DFT results

With r²SCAN, we obtain for Zr4AlN3 in Pm-3m a net spin moment of 0.00 Bohr magnetons per atom.
Calculations on GaRh4GeAs2 in P1 with r2SCAN+rVV10 yield a net spin moment of 0.00 Bohr magnetons per atom.
Calculations on C15 ZrZn2 in Fd-3m with vdW-DF2 yield a net spin moment of 0.27 Bohr magnetons per atom. When it is measured, the saturation moment per atom is 0.04 μB (0 K, sample A).
Calculations on ZnSrOTe in P63mc with HSEsol yield a net spin moment of 0.00 Bohr magnetons per atom.
Calculations on Ni4CaO8 in R-3m (-1% [0001] uniaxial strain) with PBEsol+SOC yield a net spin moment of 0.14 Bohr magnetons per atom.
Calculations on Ga32O47Te in C2 with B3LYP yield a net spin moment of 0.00 Bohr magnetons per atom.
With r²SCAN, we obtain for PuTlNa2O6 in P21/c a net spin moment of 0.00 Bohr magnetons per atom.
With r2SCAN+rVV10, we obtain for germanium in R-3m a net spin moment of 0.00 Bohr magnetons per atom.